{"formula": "CsCl-type YCu", "xc": "WC", "unit cell volume (Z = 1) [Å³]": 40.23, "volume per atom [Å³]": 20.12}
{"formula": "IrSnO4", "sg": "Cmmm", "xc": "MACE-MPA-0 (machine-learned potential)", "unit cell volume (12 atoms) [Å³]": 143.5, "volume per atom [Å³]": 11.96}
{"formula": "Sc3Ni7B2", "sg": "P6_3/mmc", "xc": "DFT (r2SCAN)", "unit cell volume (24 atoms) [Å³]": 285.8}
{"formula": "Pd2InBi", "sg": "Pmn2_1", "xc": "DFT (r2SCAN)", "unit cell volume [Å³]": 160.7, "number of atoms in the cell": 8}